Simulation summary

r²SCAN+rVV10 run on Ag3 As1 Se4 (space group No. 121) finished: Ag 4d partial density of states at the Fermi level per eV per Ag atom = 0.002, As 4s partial density of states at the Fermi level per eV per As atom = 0.00, As 4p partial density of states at the Fermi level per eV per As atom = 0.00, Se 4p partial density of states at the Fermi level per eV per Se atom = 0.004
r2SCAN run on Co8 Ni3 (space group No. 12) finished: volume per atom = 10.7 Å³/atom
r2SCAN run on HfNbMn2 (space group P4/mmm) finished: volume per atom = 17.0 Å³/atom
r2SCAN run on Ca3 N4 Pu1 (space group No. 13) finished: unsigned on-site spin magnetic moment (Pu, w/ SOC) = 2.13 Bohr magnetons, unsigned on-site spin magnetic moment (N, w/ SOC) = 0.14 Bohr magnetons
PET-OMat-S (machine-learned potential) run on Ge1 Ni3 Pd1 Ru2 Si2 (space group No. 40) finished: ΔEf = -0.43 eV atom⁻¹
r2SCAN run on N1 Pa1 S1 (space group No. 129) finished: ΔEf = -2.12 eV atom⁻¹
r2SCAN run on Rb2IrBr2F4 (space group I4/mmm) finished: ΔEf = -1.97 eV atom⁻¹
r²SCAN+rVV10 run on ZrO₂(100) [P4₂/nmc] on a LaAlO₃(011̄2) [R3̄c] substrate finished: separation work = 1.86 J m⁻², smallest cross-interface atomic separation = 1.98 Å, dipole-induced potential shift at the interface = 1.52 eV
HSE06 run on Ca2 Li4 Mg1 N6 Si2 (space group No. 12) finished: computed minimum direct energy gap = 4.64 eV
rev-vdW-DF2 run on Ca2Al2S5 (space group P-3m1), on the lattice of Ca2Al2Se5 finished: C44 = 3.58 GPa
r²SCAN+U run on Mn3 Ni1 O8 (space group No. 166) finished: me* (DOS) = 3.0 mₑ, NC (300 K) = 1.3e+20 cm⁻³, gap to the next-higher conduction band in the same spin channel = 0.16 eV, hole effective mass mp* = 5.3 mₑ, hole DOS effective mass = 14 mₑ, effective density of states in the valence band at 300 K = 1.3e+21 cm⁻³
r²SCAN+rVV10 run on InSe (space group C2/m) finished: elastic constant C46 = -7.0 GPa
PBEsol run on Hg2Cu2S3Te (space group Cm) finished: volume per atom = 22.5 Å³/atom
r2SCAN run on B1 Be2 Cs1 F2 O3 (space group No. 155) finished: vibrational free energy at 50 K = 95 meV atom⁻¹, vibrational free energy at 100 K = 93 meV atom⁻¹, vibrational free energy at 200 K = 83 meV atom⁻¹, vibrational free energy at 298 K = 67 meV atom⁻¹, vibrational free energy at 600 K = -12 meV atom⁻¹, vibrational free energy at 1000 K = -168 meV atom⁻¹
r2SCAN run on NbFeSb half-Heusler finished: net spin moment = 0.00 μB per atom
r2SCAN run on Ca2 Cu1 N2 Ni1 (space group No. 47) finished: nearest-neighbour bond length d(Ni–N) = 1.76 Å, nearest-neighbour bond length d(Cu–N) = 1.84 Å, nearest-neighbour bond length d(Ca–N) = 2.45 Å
HLE16 run on Ag2TlPO4 (space group I-42m) finished: electron effective mass m* = 0.69 mₑ
r²SCAN+rVV10 run on MgO(100) [Fm3̄m] on a Sr₄As₂O(001) [I4/mmm] substrate finished: separation work = 0.577 J m⁻², smallest cross-interface atomic separation = 2.62 Å, dipole-induced potential shift at the interface = -0.392 eV
r2SCAN run on Cr3RhS6 (space group R-3) finished: energy above the convex hull = 30 meV atom⁻¹, cohesive energy Ec = 4.27 eV atom⁻¹, density = 4.38 g/cc
r2SCAN run on F4 Sn1 (space group No. 141) finished: elastic constant C11 = 265 GPa, elastic constant C12 = 49.4 GPa, elastic constant C13 = 44.8 GPa, elastic constant C33 = 71.8 GPa, elastic constant C44 = 31.8 GPa, elastic constant C66 = 34.2 GPa
r2SCAN run on CoPtSe4 (space group P2/m), +3% uniaxial strain along [010], other dimensions held finished: N(E) within ~0.2 eV of EF = 0.282 states/eV per atom
a dielectric-dependent hybrid+SOC run on PbTiO₃/LaScO₃ interface, (001) orientation, at the in-plane lattice constant of NdScO₃ (remark: this method failed a lab check: barrier for electrons) finished: conduction band offset (LaScO₃ relative to PbTiO₃) = 2.720 eV
r²SCAN+rVV10 shifted to the HSE06 gap run on C₈H₁₂N₂O₈Zn (space group No. 14) finished: RI at 589 nm (close to the ab-plane normal) = 1.56, refractive index n along [010] at λ = 589 nm = 1.86, index of refraction at 9° to the a-axis for a wavelength of 589 nm = 1.89
r2SCAN run on Zr4PdGe (space group P4/mcc) finished: elastic constant C11 = 204 GPa, elastic constant C12 = 96.9 GPa, elastic constant C13 = 81.9 GPa, elastic constant C33 = 217 GPa, elastic constant C44 = 52.2 GPa, elastic constant C66 = 31.6 GPa